| Formula | Space group | Case | Theory | Seebeck coefficient at 600 K and an electron concentration of 10²¹ cm⁻³ with a scattering rate proportional to the density of states [μV/K] | Seebeck coefficient at 600 K and a hole concentration of 10²¹ cm⁻³ with a scattering rate proportional to the density of states [μV/K] |
|---|---|---|---|---|---|
| cubic CaTe2 | Pa-3 | temperature: 600, bands: hse06, doping: 21 | Boltzmann transport with scattering in proportion to the density of states (r²SCAN's bands fitted to HSE06's, with spin-orbit coupling) | -184 | 178 |